First-principles data

With r²SCAN, we obtain for orthorhombic ScIr2Si (Cmcm) an energy above hull of 123 meV/atom, a cohesive energy of 6.67 eV/atom, a states at Fermi level of 0.64 per eV per atom, an unenhanced Sommerfeld coefficient of 6.08 mJ/(mol K²), a density of 12.44 g/cm³ and a formation energy with spin-orbit coupling of -0.924 eV/atom.
With r²SCAN, we obtain for tetragonal Ta4MoRh (P4/mmm) an energy above hull of 47 meV/atom, a cohesive energy of 7.43 eV/atom, a states at Fermi level of 0.57 per eV per atom, an unenhanced Sommerfeld coefficient of 7.98 mJ/(mol K²), a density of 15.17 g/cm³ and a formation energy with spin-orbit coupling of -0.284 eV/atom.
Calculations on tetragonal Cu2MgSnTe4 (P-42m) with r²SCAN+rVV10 yield an energy above hull of 35 meV/atom, a cohesive energy of 3.29 eV/atom, a states at Fermi level of 0.08 per eV per atom, an unenhanced Sommerfeld coefficient of 1.52 mJ/(mol K²), a density of 5.49 g/cm³ and a formation energy with spin-orbit coupling of -0.342 eV/atom.
With r²SCAN+rVV10, we obtain for tetragonal Sr2La4As3O2 (I4/mmm) an energy above hull of 48 meV/atom, a cohesive energy of 5.33 eV/atom, a states at Fermi level of 0.21 per eV per atom, an unenhanced Sommerfeld coefficient of 5.4 mJ/(mol K²) and a density of 5.75 g/cm³.
With r²SCAN, we obtain for Zr12In3Bi (Pmmm) an energy above hull of 25 meV/atom, a cohesive energy of 5.14 eV/atom, a states at Fermi level of 0.95 per eV per atom, an unenhanced Sommerfeld coefficient of 35.7 mJ/(mol K²), a density of 7.55 g/cm³ and a formation energy with spin-orbit coupling of -0.273 eV/atom.
Calculations on tetragonal Y2MnCu3Ga4 (P-4m2) with r²SCAN yield an energy above hull of 25 meV/atom, a cohesive energy of 3.92 eV/atom, a states at Fermi level of 0.43 per eV per atom, an unenhanced Sommerfeld coefficient of 10.2 mJ/(mol K²) and a density of 6.78 g/cm³.
Calculations on monoclinic V2Mo4Ga3C3 (C2/c) with r²SCAN yield an energy above hull of 40 meV/atom, a cohesive energy of 5.55 eV/atom, a states at Fermi level of 0.61 per eV per atom, an unenhanced Sommerfeld coefficient of 17.2 mJ/(mol K²) and a density of 7.95 g/cm³.
With r²SCAN, we obtain for cubic HoMn2 (Fd-3m) an energy above hull of 0.0 meV/atom, a states at Fermi level of 0.65 per eV per atom, an unenhanced Sommerfeld coefficient of 4.59 mJ/(mol K²), a density of 7.74 g/cm³ and a net moment without 4f moments of 0.00 μB per formula unit.
Calculations on rhombohedral SrRhCu2 (R3m) with r²SCAN yield an energy above hull of 44 meV/atom, a cohesive energy of 3.89 eV/atom, a states at Fermi level of 0.46 per eV per atom, an unenhanced Sommerfeld coefficient of 4.36 mJ/(mol K²) and a density of 6.50 g/cm³.
Calculations on Co2ZnAl (P4/mmm) with r²SCAN yield an energy above hull of 88 meV/atom, a cohesive energy of 3.84 eV/atom, a states at Fermi level of 0.44 per eV per atom, an unenhanced Sommerfeld coefficient of 4.16 mJ/(mol K²) and a density of 7.57 g/cm³.
Calculations on cubic MnCoRuGa (F-43m) with r²SCAN yield an energy above hull of 23 meV/atom, a cohesive energy of 4.54 eV/atom, a states at Fermi level of 0.43 per eV per atom, an unenhanced Sommerfeld coefficient of 4.00 mJ/(mol K²) and a density of 9.31 g/cm³.
With r²SCAN, we obtain for tetragonal BaMg4 (I4/mmm) an energy above hull of 82 meV/atom, a cohesive energy of 1.78 eV/atom, a states at Fermi level of 0.51 per eV per atom, an unenhanced Sommerfeld coefficient of 6.00 mJ/(mol K²) and a density of 2.59 g/cm³.